With r2SCAN+rVV10, we obtain for C₁₀H₂₂N₄S₂ (space group P2₁/c) a unit cell volume (76 atoms) of 707.6 Å³.
Calculations on In₉AlGa₂Te₃Se₉ (space group P31m) with PBE+D3(BJ) yield a unit cell volume (24 atoms) of 715.7 Å³.